In5Ga3As8 (Pmm2) was studied in r²SCAN, where its unit-cell volume equals 420.3 Å³ and its number of formula units Z equals 1.
Within GGA-PBEsol, CaY2Au2AgIn3 (Imm2) is found to have a unit-cell volume of 805.6 Å³ and a number of atoms in the cell of 36.
Tl4BaTe7 (C2) was studied in r²SCAN+rVV10, where its unit-cell volume (Z = 2) equals 875.0 Å³.
RbBe3ZnPAs2 (Pmm2) was studied in HSE, where its unit-cell volume equals 148.9 Å³, its number of formula units Z equals 1 and its volume per atom equals 18.61 Å³.
Within DFT-LDA, In (indium) (Pm-3m) is found to have a unit-cell volume of 26.47 Å³ and a number of atoms in the cell of 1.
Ca2SiO4 (dicalcium silicate) (C2/c) was studied in r²SCAN, where its unit-cell volume equals 377.7 Å³ and its number of atoms in the cell equals 28.
Within r²SCAN, Co5Ni2Pt5 (P21/m) is found to have a unit-cell volume (Z = 2) of 309.8 Å³.
SiTiN2O (I4mm) was studied in AM05, where its unit-cell volume equals 123.4 Å³ and its number of formula units Z equals 2.